Calculated properties

## Ag3ZrHf (P4/nmm)
r²SCAN results
5d-projected local density of states at the Fermi level per eV per hafnium atom: 0.38
4d-projected local density of states at the Fermi level per eV per zirconium atom: 0.62
4d-projected local density of states at the Fermi level per eV per silver atom: 0.023

## Zn12Pd5La2 (R-3m)
r²SCAN results
5d-projected local density of states at the Fermi level per eV per lanthanum atom: 1.30
4f-projected local density of states at the Fermi level per eV per lanthanum atom: 0.12
4d-projected local density of states at the Fermi level per eV per palladium atom: 0.28
3d-projected local density of states at the Fermi level per eV per zinc atom: 0.011